Simulation summary

CsKFeGeTe₄ (I222)
functional: r²SCAN
avg. distance from Cs to its 10 NNs: 3.781 angstrom